| compound | space group | functional | result |
|---|---|---|---|
| AsCuLi2 | P63/mmc, hexagonal | DFT-r2SCAN | cell volume V (8 atoms) 118.4 Å³; volume per atom 14.80 Å³ |
| Ca3F8Mg | Immm, orthorhombic | PET-MAD-S 1.6+D3(BJ) (machine-learned potential) | unit cell volume (24 atoms) 345.7 Å³ |
| NiFeTiO5 | Amm2 | DFT-PBEsol | volume of the unit cell 328.0 Å³; number of formula units Z 4; volume per atom 10.25 Å³ |
| Y2C3 | I-43d | r2SCAN+rVV10 | volume of the conventional unit cell (40 atoms) 555.6 Å³ |
| Gd2O7Os | P-1, triclinic | DFT-r2SCAN | cell volume V (Z = 2) 299.6 Å³ |
| La4O22Si4V5 | C2/m, monoclinic | DFT-r2SCAN | unit cell volume 829.5 Å³; number of atoms in the cell 70 |
| Mg5SSe2Te2 | Cm, monoclinic | PET-MAD-S 1.6 (machine-learned potential) | unit cell volume (20 atoms) 564.9 Å³ |
| BaTe3Ti | P63/mmc, hexagonal | DFT-PBE | unit cell volume 325.6 Å³; number of formula units Z 2 |